First-principles data

Cs5AgI4 [I4/mmm, tetragonal] by r2SCAN+rVV10 => mean electron mass 0.53 m_e
NiIn2TiO6 [R3, rhombohedral] by r2SCAN+U => mean electron mass 0.44 m_e
SnSi3O6 [R3, rhombohedral] by HSE => mean electron mass 1.29 m_e
CaB4Se7 [Pmn21, orthorhombic] by r²SCAN => mean electron mass 0.65 m_e
InTaO4 [C2/m] by r²SCAN => mean electron mass 0.73 m_e
Ir2Bi2SeS [P21, monoclinic] by GGA-PBEsol => mean electron mass 0.34 m_e
Na3Nd2DyTe6 [C2/m, monoclinic] by r2SCAN+rVV10 => mean electron mass 0.44 m_e
FrTlO [C2/m, monoclinic] by r2SCAN+rVV10 => mean electron mass 0.37 m_e
CaLaCrWO6 [Pc, monoclinic] by r2SCAN+U => mean electron mass 5.30 m_e
InGa2P2Sb [Imm2] by r²SCAN => mean electron mass 0.07 m_e
Li5PSe [P4/mmm], on the lattice of Li5PS by HSE => mean electron mass 0.45 m_e
GaS [Cmcm, orthorhombic] by r2SCAN+D3(BJ) (remark: doubtful) => mean electron mass 0.55 m_e
SiTe [Cm, monoclinic] by rVV10 (remark: doubtful: the gap is so narrow that the bands may be inverted) => mean electron mass 0.40 m_e
Sn2ZrPbO6 [P4mm, tetragonal], under an applied pressure of 2.5 GPa by GGA-PBEsol => mean electron mass 0.34 m_e
LaCu5F8 [I-4m2, tetragonal] by GGA-PBEsol => mean electron mass 1.16 m_e
ZrAuGa [F-43m, cubic] by MS0 => mean electron mass 0.46 m_e